Calculated properties

r2SCAN meta-GGA predicts that Pd2AgAl3 (space group P4/mmm) has a volume of the conventional unit cell of 88.86 Å³ and a number of formula units Z of 1.

PET-OMat-S (machine-learned potential) gives Pd3In3Sn2 (space group R3m) a volume of the conventional unit cell (hexagonal axes, 24 atoms) of 538.4 Å³ and a volume per atom of 22.43 Å³.